Calculated properties

| Crystal | Space group | Theory | Remark | Result | experiment |
|---|---|---|---|---|---|
| SnCr2CsO8 | C2/m, monoclinic | r2SCAN+U | - | energy above the hull (EAH) 79 meV/atom; electronic DOS g(EF) 0.24 per eV per atom; Sommerfeld parameter γ from the bare DOS at EF 6.8 mJ/(mol K²); calculated density 3.83 g/cc; formation energy E_f calculated with spin–orbit coupling (SOC) -1.842 eV per atom | - |
| Al2PtSc | Cmcm, orthorhombic | r2SCAN meta-GGA | - | energy above the hull (EAH) 0.0 meV/atom; cohesive energy Ec 5.27 eV per atom; electronic DOS g(EF) 0.37 per eV per atom; Sommerfeld parameter γ from the bare DOS at EF 3.48 mJ/(mol K²); calculated density 7.06 g/cc; formation energy E_f calculated with spin–orbit coupling (SOC) -1.043 eV per atom | - |
| MnHfSe4 | P2/m | r2SCAN+rVV10 | - | constant-volume heat capacity at 50 K 51.0 J/(mol K); constant-volume heat capacity at 100 K 102.6 J/(mol K); constant-volume heat capacity at 200 K 134.4 J/(mol K); constant-volume heat capacity at 298 K 142.2 J/(mol K); constant-volume heat capacity at 600 K 147.6 J/(mol K); constant-volume heat capacity at 1000 K 148.8 J/(mol K) | - |
| AlCu4Mg | F-43m, cubic | r2SCAN meta-GGA | - | energy above the hull (EAH) 57 meV/atom; cohesive energy Ec 3.61 eV per atom; electronic DOS g(EF) 0.44 per eV per atom; Sommerfeld parameter γ from the bare DOS at EF 6.24 mJ/(mol K²); calculated density 6.34 g/cc | - |
| Mo2HfN | Cmmm, orthorhombic | PBEsol+DMFT | - | Sommerfeld coefficient 8.748 mJ/(mol K²) | - |
| TaW2B | Pmmn | r2SCAN, harmonic, at constant volume | - | molar heat capacity at constant volume at 298 K (harmonic, r²SCAN) 84.0 J/(mol K) | - |
| SnPd3 | Pmmn, orthorhombic | PBEsol+DMFT | - | Sommerfeld coefficient 3.184 mJ/(mol K²) | - |
| AgGa4Sn | C2/m | r2SCAN meta-GGA | - | energy above the hull (EAH) 132 meV/atom; cohesive energy Ec 2.79 eV per atom; electronic DOS g(EF) 0.35 per eV per atom; Sommerfeld parameter γ from the bare DOS at EF 4.98 mJ/(mol K²); calculated density 6.74 g/cc; formation energy E_f calculated with spin–orbit coupling (SOC) 0.128 eV per atom | - |
| Fe2Mn7Zr3 | R-3m, rhombohedral | r2SCAN meta-GGA | - | energy above the hull (EAH) 115 meV/atom; cohesive energy Ec 4.11 eV per atom; electronic DOS g(EF) 0.80 per eV per atom; Sommerfeld parameter γ from the bare DOS at EF 22.8 mJ/(mol K²); calculated density 6.96 g/cc | - |
| ordered NiGa0.25Al0.75 | P4/mmm, tetragonal | PBEsol+DMFT | - | Sommerfeld coefficient 2.000 mJ/(mol K²) | - |
| Ni11Si5 | Pm-3m, cubic | PBEsol+DMFT | - | Sommerfeld coefficient 23.62 mJ/(mol K²) | - |
| Fe14MnV | Cmmm, orthorhombic | r2SCAN meta-GGA | - | energy above the hull (EAH) 32 meV/atom; cohesive energy Ec 4.58 eV per atom; electronic DOS g(EF) 0.64 per eV per atom; Sommerfeld parameter γ from the bare DOS at EF 24.2 mJ/(mol K²); calculated density 7.71 g/cc | - |
| Y3Ga2Ge2 | C2/m | r2SCAN meta-GGA | - | energy above the hull (EAH) 51 meV/atom; cohesive energy Ec 4.52 eV per atom; electronic DOS g(EF) 0.50 per eV per atom; Sommerfeld parameter γ from the bare DOS at EF 8.19 mJ/(mol K²); calculated density 5.91 g/cc | - |
| Hf2CN4 | P-3m1, trigonal | r2SCAN, harmonic | - | r2SCAN first phonon gap ω_top/ω_bottom (no gap = 1) 1.33; r2SCAN-calculated energy of zero-point motion 91.9 meV/atom; S_vib(298 K, r2SCAN) 130.9 J/(mol K) | - |
| UTl2RbTe4 | P2/m, monoclinic | r2SCAN+rVV10 | - | energy above the hull (EAH) 81 meV/atom; cohesive energy Ec 3.41 eV per atom; electronic DOS g(EF) 0.49 per eV per atom; Sommerfeld parameter γ from the bare DOS at EF 9.20 mJ/(mol K²); calculated density 6.95 g/cc; formation energy E_f calculated with spin–orbit coupling (SOC) -0.692 eV per atom | - |
| Sr3Ta2TiO9 | P-3m1 | PBEsol+DMFT | - | Sommerfeld coefficient 12.29 mJ/(mol K²) | - |
| melt-quenched amorphous SiO2-Al2O3-B2O3 (molar ratio 68.4:18.4:13.2) | - | r2SCAN+rVV10 | a learned potential made the glass | vibrational contribution to the entropy at room temperature 1.66 k_B per atom; energy of zero-point motion 106 meV/atom | - |
| PdRhSr2N | P4/mmm, tetragonal | r2SCAN meta-GGA | - | energy above the hull (EAH) 37 meV/atom; cohesive energy Ec 4.18 eV per atom; electronic DOS g(EF) 0.37 per eV per atom; Sommerfeld parameter γ from the bare DOS at EF 4.35 mJ/(mol K²); calculated density 6.13 g/cc | - |
| FeCeSiN | P4/nmm, tetragonal | r2SCAN meta-GGA | - | energy above the hull (EAH) 0.0 meV/atom; cohesive energy Ec 5.56 eV per atom; electronic DOS g(EF) 0.72 per eV per atom; Sommerfeld parameter γ from the bare DOS at EF 6.76 mJ/(mol K²); calculated density 6.64 g/cc | - |
| Cu2PtPdO4 | P2/m, monoclinic | PBEsol+DMFT | - | Sommerfeld coefficient 35.984 mJ/(mol K²) | - |
| CmTeCl | P4/nmm, tetragonal | r2SCAN+rVV10 | - | S_vib(50 K) 0.79 k_B per atom; S_vib(100 K) 2.07 k_B per atom; S_vib(200 K) 3.85 k_B per atom; S_vib(298 K) 4.98 k_B per atom; S_vib(600 K) 7.04 k_B per atom; S_vib(1000 K) 8.56 k_B per atom | - |
| AlCu | Pmmn, orthorhombic | PET-OMAD-S (machine-learned potential) | - | mean linear expansion coefficient α at room temperature 17.14 10⁻⁶/K; Grüneisen constant γ at room temperature 1.999; isobaric heat capacity Cp at room temperature 47.08 J/(mol K); 298.15 K entropy 58.10 J/(mol K) | AlCu (C2/m): linear thermal expansion coefficient 11.9 10⁻⁶/K, heat capacity 48.2 J/(mol K) (298 K) |
| GaMgF6 | Fm-3m, cubic | r2SCAN meta-GGA | - | energy above the hull (EAH) 138 meV/atom; cohesive energy Ec 3.99 eV per atom; electronic DOS g(EF) 0.67 per eV per atom; Sommerfeld parameter γ from the bare DOS at EF 12.64 mJ/(mol K²); calculated density 3.05 g/cc | - |
| InZr3N | Pmmm, orthorhombic | r2SCAN meta-GGA | - | energy above the hull (EAH) 78 meV/atom; cohesive energy Ec 5.83 eV per atom; electronic DOS g(EF) 0.64 per eV per atom; Sommerfeld parameter γ from the bare DOS at EF 7.60 mJ/(mol K²); calculated density 7.13 g/cc | - |
| RhAsTe | P2_13, cubic | r2SCAN meta-GGA | - | S_vib(50 K) 6.0 J/(mol K); S_vib(100 K) 26.7 J/(mol K); S_vib(200 K) 65.4 J/(mol K); S_vib(298 K) 92.4 J/(mol K); S_vib(600 K) 143.1 J/(mol K); S_vib(1000 K) 180.9 J/(mol K) | - |
| InAuTi4C2 | P-6m2, hexagonal | r2SCAN meta-GGA | - | energy above the hull (EAH) 33 meV/atom; cohesive energy Ec 5.73 eV per atom; electronic DOS g(EF) 0.61 per eV per atom; Sommerfeld parameter γ from the bare DOS at EF 11.44 mJ/(mol K²); calculated density 7.59 g/cc; formation energy E_f calculated with spin–orbit coupling (SOC) -0.762 eV per atom | - |
| Mo2PtNi | Pmmm | r2SCAN meta-GGA | - | lowest zone-centre optic mode frequency (negative when imaginary) 117.6 cm^-1; mean linear expansion coefficient α at room temperature 8.178 10⁻⁶/K; Grüneisen constant γ at room temperature 2.358; isobaric heat capacity Cp at room temperature 98.32 J/(mol K); 298.15 K entropy 133.32 J/(mol K) | - |
| Ca6In3Al | P21/m | r2SCAN meta-GGA | - | energy above the hull (EAH) 52 meV/atom; cohesive energy Ec 2.74 eV per atom; electronic DOS g(EF) 0.36 per eV per atom; Sommerfeld parameter γ from the bare DOS at EF 8.5 mJ/(mol K²); calculated density 3.43 g/cc | - |
| eta-Al2NiTi3N | - | r2SCAN meta-GGA | - | constant-volume heat capacity at 50 K 12.6 J/(mol K); constant-volume heat capacity at 100 K 57.4 J/(mol K); constant-volume heat capacity at 200 K 119.0 J/(mol K); constant-volume heat capacity at 298 K 144.9 J/(mol K); constant-volume heat capacity at 600 K 165.9 J/(mol K); constant-volume heat capacity at 1000 K 171.5 J/(mol K) | - |
| Nb4Cr2C3P3 | C2/c | r2SCAN meta-GGA | - | energy above the hull (EAH) 65 meV/atom; cohesive energy Ec 6.11 eV per atom; electronic DOS g(EF) 0.38 per eV per atom; Sommerfeld parameter γ from the bare DOS at EF 10.8 mJ/(mol K²); calculated density 6.49 g/cc | - |
| CaCuAuSi2 | I-4m2 | r2SCAN meta-GGA | - | energy above the hull (EAH) 1 meV/atom; cohesive energy Ec 4.22 eV per atom; electronic DOS g(EF) 0.26 per eV per atom; Sommerfeld parameter γ from the bare DOS at EF 3.10 mJ/(mol K²); calculated density 6.79 g/cc; formation energy E_f calculated with spin–orbit coupling (SOC) -0.492 eV per atom | - |
| Al5AgSc6 | Cmmm, orthorhombic | r2SCAN meta-GGA | - | energy above the hull (EAH) 9 meV/atom; cohesive energy Ec 4.18 eV per atom; electronic DOS g(EF) 0.52 per eV per atom; Sommerfeld parameter γ from the bare DOS at EF 14.9 mJ/(mol K²); calculated density 3.64 g/cc | - |